orthorhombic S5Tl2 (space group P2_12_12_1) was studied in r²SCAN+rVV10, where its ⟨q_Bader⟩(Tl) equals 0.63 e and its ⟨q_Bader⟩(S) equals -0.25 e.
PdPaI6 (space group C2/m) was studied in r²SCAN+rVV10, where its mh* (2° from c) equals 0.39 m_0, its m*h,b equals 4.4 m_0 and its hole mass 2° off the bc-plane normal equals 39 m_0.
hexagonal Al2AuPdTi2 (space group P-6m2) was studied in DFT (r2SCAN), where its DOS(EF) equals 0.44 per eV per atom.
Within DFT (r2SCAN), tetragonal EuH6Pt2 (space group P4/mmm) is found to have a perceptual lightness L* of 93, an a* coordinate in CIELAB color space of -5, a b* value of 19 and a CIE 1976 a,b chroma of 19.
Within revM11, Pb5HgSe3Te3 (space group P3m1) is found to have a theoretical direct gap Eg,dir of 4.515 eV.
Within r²SCAN with spin–orbit coupling, cubic MnPtZn2 (space group Fm-3m) is found to have a Mn orbital moment for magnetization along the a axis of 0.019 μ_B and a Pt orbital moment for magnetization along the a axis of 0.027 μ_B.
Within PET-OMat-S (machine-learned potential), hexagonal BaGaZn (space group P6_3/mmc) (same cell size and shape as SrZnGa) is found to have a lowest zone-centre optic mode frequency (negative when imaginary) of 70.88 cm⁻¹.
orthorhombic AlAu2 (space group Cmc2_1) was studied in DFT (r2SCAN), where its minimum gold–aluminum bond distance d_min equals 2.61 Å.
a (10-10)-oriented hexagonal Al6FeGe2 surface (space group P-62m) (film 17.5 angstroms in thickness) was studied in DFT-PBEsol, where its work function equals 3.97 eV.
rhombohedral Cr2MnO6Sn (space group R3) was studied in hybrid DFT (HSE06), where its theoretical minimum direct energy gap equals 3.37 eV and its theoretical SOC-corrected band gap equals 3.33 eV.
Within r²SCAN+rVV10, hexagonal AcN (space group P6_3mc) is found to have a lattice thermal conductivity along the a axis at 300 K from the Boltzmann transport equation with r2SCAN of 19.92 W/(m·K), a κ_lat,b (300 K, BTE, r2SCAN) of 19.92 W/(m·K), a κL,c(300 K) from DFT (r2SCAN) + phonon BTE of 26.71 W/(m·K), a phonon mean free path at 50% cumulative lattice thermal conductivity at 300 K (BTE, r2SCAN) of 49.5 nm, an isotropic average of the lattice thermal conductivity tensor at 300 K without isotopic disorder (phonon Boltzmann equation, r2SCAN meta-GGA) of 22.21 W/(m·K) and a r2SCAN BTE 4ph share of heat-carrying phonon scattering at T = 300 K of 5.2 %.
rhombohedral Ag2Cl6GaNa (space group R3) was studied in DFT-PBEsol, where its mean atomic volume equals 22.3 Å³ per atom.